Computed values

| Compound | Space group | Theory | Remark | Result | expt. |
|---|---|---|---|---|---|
| Ti3Rh6Al | P21/m | DFT (r2SCAN) | - | E_above_hull 68 meV/atom; cohesive energy Ec 5.88 eV atom⁻¹; D(EF) 0.55 per eV per atom; band-structure Sommerfeld coefficient γ_band 12.9 mJ/(mol K²); theoretical density 9.21 g/cm3 | - |
| Al4GaIr3La2 | P-4m2 | DFT (r2SCAN) | - | E_above_hull 105 meV/atom; cohesive energy Ec 5.47 eV atom⁻¹; D(EF) 0.68 per eV per atom; band-structure Sommerfeld coefficient γ_band 16.0 mJ/(mol K²); theoretical density 8.94 g/cm3; heat of formation with spin-orbit effects included -0.815 eV atom⁻¹ | - |
| Bi2S3 | R-3c | r²SCAN+rVV10 | - | Cv (T = 50 K) 51.5 J/(mol K); Cv (T = 100 K) 88.0 J/(mol K); Cv (T = 200 K) 112.5 J/(mol K); Cv (T = 298 K) 119.0 J/(mol K); Cv (T = 600 K) 123.0 J/(mol K); Cv (T = 1000 K) 124.0 J/(mol K) | Bi2S3 (Pnma): heat capacity = 122.2 J/(mol K) (298 K) |
| InPt4Sc2Si | Amm2 | DFT (r2SCAN) | - | E_above_hull 104 meV/atom; cohesive energy Ec 5.76 eV atom⁻¹; D(EF) 0.24 per eV per atom; band-structure Sommerfeld coefficient γ_band 4.56 mJ/(mol K²); theoretical density 12.27 g/cm3; heat of formation with spin-orbit effects included -1.005 eV atom⁻¹ | - |
| CuAsO4 | C2/m | r²SCAN+rVV10 | - | S_vib at 50 K 5.4 J/(mol K); S_vib at 100 K 19.8 J/(mol K); S_vib at 200 K 56.4 J/(mol K); S_vib at 298 K 91.8 J/(mol K); S_vib at 600 K 176.4 J/(mol K); S_vib at 1000 K 247.8 J/(mol K) | - |
| Ag2CuPtO4 | P2/m | DFT (r2SCAN) | - | S_vib at 50 K 35.2 J/(mol K); S_vib at 100 K 80.8 J/(mol K); S_vib at 200 K 154.4 J/(mol K); S_vib at 298 K 212.8 J/(mol K); S_vib at 600 K 334.4 J/(mol K); S_vib at 1000 K 432.8 J/(mol K) | - |
| fluorite-type In2Au | - | DFT (r2SCAN) | - | superconducting gap Δ 0.025 meV; London penetration length 31 nm; coherence length in the superconducting state 7400 nm; γ (with electron-phonon mass enhancement) 3.3 mJ/(K² mol of formula units); spin-summed density of states at the Fermi energy 0.33 per eV per atom; ħΩ_p 7.5 eV | Sommerfeld coefficient = 3.15 mJ/(mol K²) |
| Pt8LaBaB2 | P6/mmm | DFT (r2SCAN) | - | E_above_hull 33 meV/atom; cohesive energy Ec 6.07 eV atom⁻¹; D(EF) 0.24 per eV per atom; band-structure Sommerfeld coefficient γ_band 6.8 mJ/(mol K²); theoretical density 15.13 g/cm3; heat of formation with spin-orbit effects included -0.716 eV atom⁻¹ | - |
| PtAl2 with cobalt occupying 2 out of 7 platinum sites | - | DFT (r2SCAN) | it fails the test of stability | relative volume of formation 7.88 %; formation energy -0.745 eV/atom; energy relative to competing phases 0.073 eV/atom | - |
| PtTlSe | C2/m | r²SCAN+rVV10 | - | E_above_hull 27 meV/atom; cohesive energy Ec 4.09 eV atom⁻¹; D(EF) 0.15 per eV per atom; band-structure Sommerfeld coefficient γ_band 1.05 mJ/(mol K²); theoretical density 10.75 g/cm3; heat of formation with spin-orbit effects included -0.325 eV atom⁻¹ | - |
| ZnLa2SrO5 | P21/c | a learned potential, harmonic, on a structure that the potential relaxed and DFT didn't | - | MLIP ratio of the top to the bottom of the first phonon gap (1 if gapless) 1.03; zero-point vibrational energy (ZPVE) from a machine-learning interatomic potential 50.4 meV/atom; harmonic lattice entropy at 298 K from ML force field phonons 225.0 J/(mol K) | - |
| AlPdNiHf | P63mc | DFT (r2SCAN) | - | E_above_hull 31 meV/atom; cohesive energy Ec 5.40 eV atom⁻¹; D(EF) 0.59 per eV per atom; band-structure Sommerfeld coefficient γ_band 5.56 mJ/(mol K²); theoretical density 9.90 g/cm3; heat of formation with spin-orbit effects included -0.723 eV atom⁻¹ | - |